{"compound": "Rb6Po2S", "space_group": "P-3m1", "method": "the RPA on the volume (on PBEsol's orbitals)", "equilibrium volume V0 within the random phase approximation (RPA) [Å³/atom]": 48.43}